DFT results

Compound & Space group & Functional & Volume of the conventional unit cell (hexagonal axes, 24 atoms) [Å³] & Volume per atom [Å³] \\
\hline
MgAu4Zn2Al & R-3m, No. 166 & PET-OMat-S (machine-learned potential) & 402.0 & 16.75 \\